DFT results

Task: estimate the DFT (r2SCAN) result for Cu3NbP4O16 [Pm].
Answer: bulk modulus 47 GPa

Q: What does r2SCAN+rVV10 with HSE06 band edges give for Cs on Ag's site in CsAgHfTe3 [P21/m] (in the growth that favours it most)?
A: The formation energy with Fermi level at valence band top (charge +2) is 3.00 eV, the formation energy with Fermi level at valence band top (charge +1) is 2.92 eV and the formation energy with Fermi level at valence band top (charge 0) is 2.79 eV.

Task: estimate the DFT (r2SCAN) result for InAuPtPd [Pmmm].
Answer: resistivity at 300 K 11.0 μΩ cm

Task: estimate the r2SCAN+rVV10 result for the (001) facet of CsAuCl4 (cesium tetrachloroaurate(III)) [C2/c] (terminated by half a plane of Cs over Cl, from the bulk band edges).
Answer: surface electron affinity 4.37 eV

Q: What does TPSS give for RhFeBaP2 [I-4m2]?
A: The density of states within about 0.2 eV of the Fermi level is 0.441 states/eV per atom.

Task: estimate the DFT (PBEsol) result for MnMg4Se2Te3 [Imm2] (remark: not the ground state; without LO-TO splitting).
Answer: highest zone-center phonon 297 cm-1

Task: estimate the r2SCAN+rVV10 with HSE06 band edges result for the N_{S} defect in GeSb4S7 [P2_1/m] (site 2e at 0.26 0.25 0.46).
Answer: zero phonon line (electron capture at charge 0) 1.23 eV, relaxation energy (electron capture at charge 0) 0.51 eV, mean phonon energy (electron capture at charge 0) 35 meV, lower bound on the Huang Rhys factor (electron capture at charge 0) 14.7, classical barrier to nonradiative capture (electron capture at charge 0) 0.25 eV and emission peak if radiative (electron capture at charge 0) 0.72 eV

Task: estimate the r2SCAN+U result for TiCrGaO6 [P4_2nm].
Answer: mean spins with what they induce (Cr) 1 μB